Crystal	Space group	Case	Functional	Remark	Result	observed
titanium vanadium niobium oxide (TiV$_2$NbO$_8$)	P2/m, no. 10	pressure: 7.5 GPa	LAK	-	calculated electronic band gap 0.00 eV	-
C8H6Cl2Cu2N4	P21/c	-	r²SCAN+rVV10	-	mean Bader charge on copper atoms 0.78 e; mean Bader charge on carbon atoms 0.28 e; mean Bader charge on nitrogen atoms -0.76 e; mean Bader charge on hydrogen atoms 0.11 e; mean Bader charge on chlorine atoms -0.69 e	-
magnesium iridium germanide (MgIr$_2$Ge)	P4/mmm, no. 123	-	DFT-r2SCAN	-	volume 14.1 Å3/atom	-
zirconium trisulphide	Cmcm, no. 63	-	r²SCAN+rVV10 shifted to the HSE06 gap	-	calculated blueshift of the absorption onset from the bandgap 0.57 eV; threshold energy for direct absorption of 10 per micrometer 2.66 eV; direct optical absorption coefficient α at λ = 589 nm 0.36 per μm; η$_{max}$ of an ideal 0.5 μm thick solar cell (direct transitions only) 14.5 %	-
Sc$_2$Se$_5$O$_{13}$	P-1, no. 2	-	r²SCAN+rVV10 shifted to the HSE06 gap	-	n (λ = 589 nm, E at 38° to c) 2.00; real part of the refractive index at 589 nm with the electric field 28° off the b axis 2.08; refractive index for 589 nm light polarised at an angle of 41° to the a-axis 2.11	-
intermetallic Y$_3$Au$_2$In	P4/mmm, no. 123	-	DFT-r2SCAN	-	Y-4d N(E$_F$) per eV per Y atom 0.82; Au-5d N(E$_F$) per eV per Au atom 0.085; In-5s N(E$_F$) per eV per In atom 0.041; In-5p N(E$_F$) per eV per In atom 0.30	-
lanthanum nickel germanide (La$_3$NiGe$_2$)	Pnma, no. 62	-	DFT-r2SCAN	-	elastic tensor component C$_{44}$ 40.1 GPa; elastic tensor component C$_{55}$ 33.8 GPa; elastic tensor component C$_{66}$ 32.6 GPa	-
potassium neptunium sulfide (K$_3$NpS$_4$)	P2/c, no. 13	-	r²SCAN+rVV10	-	electron density-of-states effective mass 4.2 m_0; effective density of states at the conduction band edge at 300 K 2.2e+20 per cm³; spacing of the two lowest conduction bands in the spin channel of the CBM 0.11 eV; hole effective mass m$_h$* 8.1 m_0; density-of-states mass m$_d$* for holes 9.4 m_0; effective density of states for holes at T = 300 K 7.2e+20 per cm³	-
cesium magnesium triiodide	P6$_3$/mmc, no. 194	-	r²SCAN+rVV10	-	rigidity modulus 5 GPa; E 13 GPa	-
tetragonal rutile tin(IV) oxide	-	nickel substitutional on tin (NiSn), in the growth environment that most promotes this defect	r²SCAN with HSE06 band edges	-	ΔE$_f$(q = +2) with the Fermi energy at the VBM 1.71 eV; ΔE$_f$(q = +1) with the Fermi energy at the VBM 2.31 eV; ΔE$_f$(q = 0) with the Fermi energy at the VBM 2.16 eV; ΔE$_f$(q = -1) with the Fermi energy at the VBM 4.14 eV; ΔE$_f$(q = -2) with the Fermi energy at the VBM 6.62 eV	-
cadmium zinc oxide (CdZn$_2$O$_3$)	P3m1, no. 156	-	DFT-r2SCAN	-	volume 13.3 Å3/atom	-
Zr(0001) on Hf-ended HfB2(0001) (aluminium diboride structure)	-	-	r²SCAN+rVV10	-	W$_{sep}$ 4.07 J m⁻²; work of adhesion W$_{ad}$ (at most 2γ_metal) 3.90 J m⁻²; equilibrium wetting angle θ$_{eq}$ 0 deg; interfacial distance 2.75 angstrom	-
ordered Rh$_3$Al$_{2.5}$Ga$_{1.5}$	Pm, no. 6	-	DFT-PBEsol	-	DOS near E$_F$ (about ±0.4 eV) 0.424 states/eV per atom	-
a-SiO$_2$–MgO–ZrO$_2$ (55 mol% SiO$_2$, 35 mol% MgO, 10 mol% ZrO$_2$)	-	-	r²SCAN+rVV10	a learned potential made the glass	mass density 2.957 g/cm^3; E 90.463 GPa; average cation coordination 4.522; average distance between bonded atoms 1.849 angstrom; per-atom formation energy -3.039 eV atom⁻¹	-
intermetallic Y$_4$Cu$_3$Ga	Pmm2, no. 25	-	DFT-r2SCAN	-	electric field gradient (EFG) V$_{zz}$ at gallium nuclei 6.65 ×10²¹ V/m²; EFG asymmetry parameter η at the Ga site 0.04; abs(C$_Q$) for Ga 27.5 MHz; Ga NQR frequency ν$_{NQR}$ (highest line) 13.7 MHz	-
niobium platinum silicide (NbPtSi)	Pnma, no. 62	(100) face, outermost layer Nb, subsurface Pt	DFT-r2SCAN	-	work function 3.48 eV	-
cadmium zinc tin nitride (CdZn$_2$Sn$_3$N$_6$)	I-4, no. 82	(100) face	r²SCAN+rVV10	-	work function 4.62 eV	-
intermetallic ScTiCoRu	P4mm, no. 99	-	DFT-r2SCAN	-	average interband dielectric loss factor ε″ over the 800–2500 nm band 28	-
Ba5C2F2	C2/m	-	DFT-r2SCAN	-	formation energy -1.42 eV atom⁻¹	-
Nb(110) on ZrO2(210) (polar orthorhombic hafnia structure)	-	-	r²SCAN+rVV10	this method failed a lab check: a work of adhesion's change between two substrates	W$_{sep}$ 1.73 J m⁻²; work of adhesion W$_{ad}$ (at most 2γ_metal) 1.73 J m⁻²; equilibrium wetting angle θ$_{eq}$ 107 deg	-
TiS2I2	-	Sb substituting for S (site 1 of 2) in a sheet, 1 in 12	optPBE-vdW	doubtful	electron affinity (EA) 5.17 eV	-
La$_4$GeAs$_2$Se	P2/m, no. 10	-	r²SCAN+rVV10	-	Fermi-level density of states 0.13 per eV per atom	-
intermetallic HfPtGa	P-62m, no. 189	-	DFT-r2SCAN	-	formation energy -1.03 eV atom⁻¹	-
bcc elemental chromium	-	-	DFT-r2SCAN	-	rigidity modulus 122 GPa; E 266 GPa	shear modulus = 115 GPa (polycrystal, 298 K), Young's modulus = 279 GPa (293 K)